monoclinic Cd2ZnHgTe4 in Pm by sX-LDA (remark: doubtful: it includes the strain energy of another functional's geometry) -> mixing energy relative to CdHgTe2 and CdZnTe2 in the Pmc21 structure 4.269 meV atom⁻¹